{"formula": "SnAlZn2Sr", "sg": "I4mm, #107", "xc": "r²SCAN", "unscreened plasma energy of the conduction electrons [eV]": 4.55, "lowest bare plasma energy over all polarisations [eV]": 3.35, "lowest volume plasmon energy E_p [eV]": 12.26, "percentage of solar radiation absorbed by an opaque slab [%]": 43, "visible light transmittance of a 10 nm film [%]": 19, "width of the energy range where the principal components of Re ε differ in sign [eV]": 0.00}
{"formula": "a-Hf0.65Ba0.35O0.986N0.443", "xc": "r2SCAN+rVV10", "remark": "a learned potential made the glass", "mean Born effective charge (BEC) on barium atoms [e]": 2.79, "mean Born effective charge (BEC) on hafnium atoms [e]": 4.29, "mean Born effective charge (BEC) on nitrogen atoms [e]": -2.96, "mean Born effective charge (BEC) on oxygen atoms [e]": -2.47}
{"formula": "U2O(PO4)2", "sg": "Cmce", "xc": "r2SCAN+U", "remark": "without LO-TO splitting", "highest optical phonon frequency at Γ [cm^-1]": 1244}
{"formula": "AgY2NaSe4", "sg": "P2/m, #10", "xc": "WC", "remark": "doubtful", "electron effective mass [m₀]": 0.57}
{"formula": "In2Zr3S6", "sg": "C2/m, #12", "xc": "PET-OMAD-S (machine-learned potential)", "formation energy per atom [eV atom⁻¹]": -1.32}
{"formula": "Au8Fe3", "sg": "C2/m, #12", "case": "in the unit cell of Fe3Pd8", "xc": "r²SCAN", "magnetic moment [Bohr magnetons per atom]": 0.89}
{"formula": "Ir4Co3Fe2", "sg": "C2/m, #12", "xc": "r²SCAN", "average Bader volume per Fe atom [Å3]": 10.5, "average Bader volume per Co atom [Å3]": 10.4, "average Bader volume per Ir atom [Å3]": 15.8}
{"formula": "YRh2Ir3", "sg": "P6/mmm", "xc": "r²SCAN", "abs. cross section per particle volume (small sphere in water, 400–700 nm) [μm²/μm³]": 13, "abs. cross section per particle volume (small sphere in water, 700–1350 nm) [μm²/μm³]": 2.9}
{"formula": "4H-ZnS", "case": "+1.8% shear deformation between [0001] and [1-100]", "expt.": "unstrained ZnS (4H, P63mc): band gap 3.85 eV", "xc": "HSE", "calculated E_g^dir [eV]": 3.306, "elastic strain energy [meV per atom]": 0.626, "τ_shear [GPa]": 0.532}
{"formula": "CuCa2O2F2", "sg": "I4/mmm, #139", "xc": "SevenNet-l3i5 (machine-learned potential)", "remark": "doubtful: the cell is unstable against strain in DFT", "C11 [GPa]": 180.4, "C12 [GPa]": 61.72, "C13 [GPa]": 48.52, "C33 [GPa]": 185.3, "C44 [GPa]": -52.51}
{"formula": "LiSbAt4", "sg": "C2/m, #12", "xc": "r2SCAN+rVV10", "energy cost of exfoliation per unit area (ΔE_exf) [meV Å⁻²]": 13.7, "per-atom exfoliation energy [meV per atom]": 75, "interlayer binding energy for an energetically more favourable stacking [meV Å⁻²]": 15.3}
{"formula": "CrTe5", "sg": "P2/m", "xc": "r2SCAN+rVV10", "DOS at E_F with SOC [per eV per atom]": 0.26}
{"formula": "In5Mg5Sr2", "sg": "Pmmm, #47", "xc": "r²SCAN", "shear modulus [GPa]": 19.4, "elastic modulus (E) [GPa]": 49.8, "Poisson's coefficient ν": 0.28, "density ρ [g/cm³]": 4.41, "K [GPa]": 37.6, "A^U": 0.13}
{"formula": "η-Fe5Si3", "expt.": "density 6.55 g/cm³ (hexagonal)", "xc": "r²SCAN", "density ρ [g/cm³]": 6.61, "decomposition energy (negative if stable) [meV per atom]": 6, "cohesive energy per atom [eV atom⁻¹]": 4.91, "total density of states (TDOS) at E_F [per eV per atom]": 0.55}
{"formula": "SnCa2GeSe4", "sg": "P2/m, #10", "xc": "r2SCAN+rVV10", "bulk modulus divided by modulus of rigidity": 1.63, "compressional wave velocity [km s⁻¹]": 4.62, "transverse acoustic velocity [km s⁻¹]": 2.69, "average elastic wave velocity v_m [km s⁻¹]": 2.98, "Debye temperature θ_D [K]": 301, "minimum lattice thermal conductivity [W/m-K]": 0.64}
{"formula": "I-42d ZnSiAs2(110) on Ia-3 Gd2O3(110)", "xc": "r2SCAN+rVV10", "separation work [J/m^2]": 1.58, "shortest film–substrate distance [Å]": 1.67, "interfacial dipole energy [eV]": 2.91}
{"formula": "AuNi3H", "sg": "Pm-3m, #221", "case": "double counting: fixed, bands: pbesol, kelvin: 600", "xc": "PBEsol+DMFT at 600 K with a fixed double counting, paramagnetic", "calculated paramagnetic-phase band gap from dynamical mean-field theory [eV]": 0.0, "mass renormalisation factor within DMFT": 1.97, "coefficient of the T-linear electronic heat capacity per formula unit in DMFT [mJ/(mol K²)]": 21.2, "DMFT long-time local moment along one axis in the paramagnetic state, maximum over sites [μ_B]": 0.26, "largest unscreened (instantaneous) local moment along one axis within DMFT [μ_B]": 1.01}
{"formula": "AlCo2", "sg": "Pnma, #62", "case": "double counting: fixed, bands: r2scan, kelvin: 600", "xc": "r2SCAN+DMFT at 600 K with a fixed double counting, paramagnetic", "calculated paramagnetic-phase band gap from dynamical mean-field theory [eV]": 0.0, "DMFT long-time local moment along one axis in the paramagnetic state, maximum over sites [μ_B]": 0.35, "largest unscreened (instantaneous) local moment along one axis within DMFT [μ_B]": 1.43}
{"formula": "Ta3LiO3", "sg": "Pm-3m, #221", "xc": "r²SCAN", "shear modulus [GPa]": 140, "elastic modulus (E) [GPa]": 355}
{"formula": "Mn2MgO4", "sg": "Cm, #8", "xc": "r2SCAN+U", "C46 [GPa]": 22.7}
{"formula": "Nb2BaO6", "sg": "Pbam, #55", "case": "native O interstitial (O(i))", "xc": "r2SCAN with HSE06 band edges", "zero-phonon transition energy for electron capture by the q = -1 defect [eV]": 2.33, "d_FC (electron capture, initial charge state -1) [eV]": 1.39, "average phonon energy for electron capture in charge state -1 [meV]": 59, "Huang–Rhys factor S (lower bound, electron capture, q = -1)": 23.5, "PL band maximum ħω_max for radiative capture of a CBM electron in charge state -1 [eV]": 0.94}
{"formula": "Al2Be3Rh4Co2", "sg": "I4/mmm, #139", "xc": "r²SCAN", "density ρ [g/cm³]": 8.10, "cohesive energy per atom [eV atom⁻¹]": 5.22, "total density of states (TDOS) at E_F [per eV per atom]": 0.306}
{"formula": "LiBO2", "sg": "I-42d", "case": "at 600 K", "xc": "r²SCAN", "a-axis phonon thermal conductivity κ_ph [W/m-K]": 15, "κ_ph ∥ b [W/m-K]": 15, "lattice thermal conductivity along the c axis [W/m-K]": 16}
{"formula": "Al2Ag3La", "sg": "P6/mmm, #191", "xc": "r²SCAN", "EFG V_zz (La) [×10²¹ V/m²]": 2.14, "La-site field-gradient asymmetry parameter": 0.00, "absolute value of the nuclear quadrupole coupling constant of lanthanum [MHz]": 10.7, "frequency of the uppermost La NQR line [MHz]": 2.28, "EFG V_zz (Al) [×10²¹ V/m²]": -1.84, "Al-site field-gradient asymmetry parameter": 0.00}
{"formula": "Zn4MoTa", "sg": "F-43m, #216", "xc": "r²SCAN", "formation energy per atom [eV atom⁻¹]": -0.14}
{"formula": "MnSmSbO", "sg": "P4/nmm, #129", "case": "for T = 600 K", "xc": "r²SCAN", "intragrain lattice thermal conductivity along a for a grain size of 100 nm [W/m-K]": 2.8, "lattice thermal conductivity along the b axis within a single 100 nm grain [W/m-K]": 2.8, "phonon thermal conductivity in the c direction inside one 100 nm grain [W/m-K]": 0.88}
{"formula": "PtCaP", "sg": "I41md, #109", "xc": "r²SCAN", "ω_p [eV]": 3.31, "Fermi-surface rms average of v_F [×10⁵ m/s]": 4.90, "resistivity–mean free path product (ρλ) [×10⁻¹⁶ Ω m²]": 22.8, "smallest principal plasma frequency [eV]": 2.35, "ħω_p (max) [eV]": 3.70, "ρλ along the most favorable axis [×10⁻¹⁶ Ω m²]": 18.1}
{"formula": "Ga4Pd2Zr3", "sg": "C2/m, #12", "xc": "r²SCAN", "interband ε_2 averaged over 800–2500 nm": 37}
{"formula": "Ta3As5", "sg": "Cmcm, #63", "xc": "r²SCAN", "remark": "doubtful: this method may have relaxed the cell to another structure than the given one", "average DOS within approximately ±0.4 eV of the Fermi level [states/eV per atom]": 0.491}
{"formula": "NaEr(PO4)F", "sg": "C2/m", "case": "electrons", "xc": "r2SCAN + SOC", "max. power factor/τ (T = 300 K) [×10¹⁰ W/(m K² s)]": 2.9, "max. power factor/τ (T = 600 K) [×10¹⁰ W/(m K² s)]": 8.2, "max. power factor/τ (T = 900 K) [×10¹⁰ W/(m K² s)]": 15}
{"formula": "TaNiB2", "sg": "Pnma", "case": "dilute Au solute", "xc": "r²SCAN", "remark": "it replaces Ni", "dissolution energy at saturation [eV]": 2.56, "change in volume on solute incorporation [Å³ per solute atom]": 8.1}
{"formula": "Hg5Tm", "sg": "Cmmm, #65", "xc": "r²SCAN", "bulk modulus B [GPa]": 57}